DFT results

[r2SCAN] VRe5B3 in C222, no spin: ρ = 16.58 g cm⁻³, crystal binding energy relative to isolated atoms = 7.14 eV/atom, Fermi-level density of states = 0.432 per eV per atom